Simulation summary

We ran r²SCAN on AuZrHfC (R3m) and found that its interband part of Im ε(ω) at a photon energy of 0.5 eV is 72, its interband part of Im ε(ω) at a photon energy of 0.75 eV is 46, its interband part of Im ε(ω) at a photon energy of 1 eV is 26, its interband part of Im ε(ω) at a photon energy of 1.25 eV is 22, its interband part of Im ε(ω) at a photon energy of 1.5 eV is 25 and its interband part of Im ε(ω) at a photon energy of 2 eV is 14.